Task: estimate the DFT (LDA) result for a neutral Hf-on-Ti antisite (site 1 of 4) in HfZrTi4N6 (P3m1, No. 156) (48-atom cell, from the pure elements) (remark: doubtful: it includes the strain energy of another functional's geometry).
Answer: formation energy -0.26 eV